* Ce2NpTaN6 (space group P21/c): r²SCAN computed band gap 0.00 eV
* C13H8N2OTe (space group C2): r2SCAN+rVV10 computed band gap 1.46 eV
* Ba4 P3 (space group Pbam, #55): HSE06 computed band gap 1.36 eV
* KRbAg2O4 (space group Amm2), at 10 GPa: r²SCAN computed band gap 1.00 eV
* O32 Sn3 V1 Zr12 (space group I-42m, #121): HSE06 computed band gap 2.75 eV
* SbTe (space group Fm-3m): v2-sregTM computed band gap 0.00 eV
* Ca2 Pd1 Sn1 (space group P4/mmm, #123): BLYP computed band gap 0.00 eV
* As1 Ga1 (space group P63mc, #186), constrained to the InAs lattice: LAK computed band gap 0.00 eV [measured: unstrained As1 Ga1 (phase not stated): band gap 1.42 eV (298 K, direct, high purity)]
* La1 Na1 P4 S12 Sn2 (space group P1, #1): HSE06 computed band gap 3.03 eV
* SrBe2N2 (space group I4/mcm), on the lattice of BaBe2N2: PBEsol computed band gap 0.95 eV
* Cd3Zn3Se5Te (space group P3m1), +1.6% biaxial strain in the (0001) plane, other dimensions held: MS-PBEl computed band gap 0.70 eV
* As1 B5 P3 Sb1 (space group R3m, #160): AM05 computed band gap 0.19 eV